{"compound": "NbAl₃ contact to AlN (10-10)", "method": "r²SCAN with HSE06 band edges", "remark": "this method failed its lab check", "electron barrier height [eV]": 2.49, "hole barrier height [eV]": 3.12}